Calculations on RhCo$_3$Ni$_2$Al$_6$ in I4/mmm, #139 with mBEEF (remark: another spin order may be lower) yield a total magnetic moment of 2.51 μB per formula unit.
With r2SCAN, we obtain for BaSrFeTaO$_6$ in F$\bar{4}$3m, #216 (remark: not the ground state) a total magnetic moment of 5.0 μB per formula unit.
Calculations on Tb$_3$IrTe$_2$ in C2/m, #12 with r2SCAN (remark: 4f moments left out) yield a total magnetic moment of 0.00 μB per formula unit.
Calculations on ZnNbN in Pnma, #62 with r2SCAN yield a total magnetic moment of 0.00 μB per formula unit.
With PBE, we obtain for SrMgSi$_2$O$_6$ in C2/c, #15 a total magnetic moment of 0.00 μB per formula unit.
With PBE+U, we obtain for GdPt$_4$P$_6$ in C2/c, #15 (remark: another spin order may be lower) a total magnetic moment of 7.34 μB per formula unit.
With r2SCAN, we obtain for half-Heusler TiRuSb a total magnetic moment of 0.86 μB per formula unit.
Calculations on Ca$_3$GdCuPd$_{11}$O$_{16}$ in Cm, #8 with r2SCAN (remark: the magnetic order is undecided) yield a total magnetic moment of 7.01 μB per formula unit.
Calculations on Ba$_8$Ga$_4$HfTiTe$_2$O$_{24}$ in C2/m, #12 with r2SCAN yield a total magnetic moment of 0.00 μB per formula unit.
With r2SCAN, we obtain for CaZnO$_2$ in Pnma, #62 a total magnetic moment of 0.00 μB per formula unit.
With PBE, we obtain for Ac$_3$Ga in Cmcm, #63 a total magnetic moment of 0.00 μB per formula unit.
With r²SCAN+rVV10, we obtain for NiNb3S6 in P6322 a total magnetic moment of 0.00 μB per formula unit.
Calculations on SrCrCoPdP$_3$ in P2$_1$/m, #11 with r2SCAN yield a total magnetic moment of 3.4 μB per formula unit.
Calculations on delta-AuSn in P63/mmc with r2SCAN yield a total magnetic moment of 0.00 μB per formula unit.
With r2SCAN, we obtain for Y5S4 in R-3m a total magnetic moment of 0.00 μB per formula unit.
With r2SCAN, we obtain for YScAu in Pnma, #62 a total magnetic moment of 0.00 μB per formula unit.